Computed values

| compound | space group | system | measured | method | remark | result |
|---|---|---|---|---|---|---|
| ordered Ba₀.₇₅Ca₀.₂₅S | P4/mmm | - | - | DFT (r2SCAN) | - | mean electron effective mass 0.46 electron masses |
| Ba₂InP₂ | Cmc2₁ | under biaxial strain of +1% in the (001) plane | - | MVS | doubtful | density of states within about 0.2 eV of the Fermi level 0.288 states/eV per atom |
| Ni₃Zn₂Sn₂ | R3m | - | - | DFT (r2SCAN) | - | states at Fermi level with spin-orbit coupling 0.47 per eV per atom |
| Ir2SnGe | P-6m2 | 1 + 1 superlattice | - | PET-OMat-S (machine-learned potential) | - | volume 18 Å³ per atom |
| Ba₂P₇Br | P2₁/m | - | - | r²SCAN + spin-orbit coupling | - | undoped conductivity over relaxation time (900 K) 0.00024 ×10¹⁸ per Ω m s |
| FeTa₄Se₄ | Pbam | - | - | r²SCAN+rVV10 | - | net magnetic moment 0.1 μB per atom |
| Tl₂CuPaSe₄ | P2/m | - | - | r²SCAN+rVV10 shifted to the HSE06 gap | - | refractive index at 589 nm (nearly perpendicular to the bc plane) 3.37; refractive index at 589 nm (along b) 3.17; refractive index at 589 nm (at 6° from c) 3.58 |
| RhAgCu₄ | F4̄3m | - | - | DFT (PBEsol) | - | lowest optical phonon at the zone centre (negative if imaginary) 66.79 cm⁻¹; electron-phonon coupling constant λ 0.238; electrons' mean free path at 300 K 13.17 nm |
| ordered LaNi₂Ge₀.₅Si₁.₅ | P4̄m2 | - | - | DFT (r2SCAN) | - | bulk modulus 128 GPa |
| VW₂Si₆ | Immm | - | - | DFT (r2SCAN) | - | density of states within about 0.2 eV of the Fermi level 0.286 states/eV per atom |
| PdAuV₂S₄ | P3̄m1 | - | - | DFT (r2SCAN) | - | elastic constant (C11) 125 GPa; elastic constant (C12) 15.8 GPa; elastic constant (C13) 61.5 GPa; elastic constant (C33) 422 GPa; elastic constant (C44) 31.0 GPa; elastic constant (C14) 0.2 GPa |
| 2H-CuScO₂ | P6₃/mmc | (213̄0) facet, outermost layer CuO₂, subsurface 2 Sc | - | DFT (r2SCAN) | - | surface energy 1.1 J/m² |
| In₂S₃ | Fddd | - | In2S3 (I41/amd): band gap 2.1 eV | hybrid DFT (HSE06) | - | calculated band gap 1.8 eV |
| CsGe3TaO9 | P-6c2 | - | - | DFT (r2SCAN) | - | energy above hull 0.0 meV/atom; cohesive energy 5.49 eV/atom; density 4.94 g/cm³; formation energy with spin-orbit coupling -2.217 eV/atom |
| RuCl₂F₆ | R3̄ | - | - | OFR2 | doubtful: the average over energy may be far from the value at the Fermi level itself, and can even change the other way | density of states within about 0.2 eV of the Fermi level 0.718 states/eV per atom |
| SrLaPd₂ | P2₁/m | - | - | DFT (r2SCAN) | - | resistivity times mean free path along worst axis 22.5 ×10⁻¹⁶ Ω m² |